Computed values

Calculations on In1 Zn3 Zr2 (space group #69) with r²SCAN yield an energy above hull of 27 meV/atom, a cohesive energy of 3.39 eV/atom, a states at Fermi level of 0.45 per eV per atom, an unenhanced Sommerfeld coefficient of 6.42 mJ/(mol K²) and a density of 7.47 g/cm³. With r²SCAN, we obtain for CaPd3Cu2 (space group P6/mmm) an energy above hull of 44 meV/atom, a cohesive energy of 4.07 eV/atom, a states at Fermi level of 0.37 per eV per atom, an unenhanced Sommerfeld coefficient of 5.16 mJ/(mol K²) and a density of 8.01 g/cm³. Calculations on Ag1 Ba2 Ga1 (space group #160) with r2SCAN+rVV10 yield an energy above hull of 52 meV/atom, a cohesive energy of 2.98 eV/atom, a states at Fermi level of 0.51 per eV per atom, an unenhanced Sommerfeld coefficient of 4.76 mJ/(mol K²) and a density of 4.72 g/cm³. Calculations on Ge2 Pd1 Ti6 (space group #189) with r²SCAN yield an energy above hull of 69 meV/atom, a cohesive energy of 4.97 eV/atom, a states at Fermi level of 0.55 per eV per atom, an unenhanced Sommerfeld coefficient of 11.70 mJ/(mol K²) and a density of 6.04 g/cm³.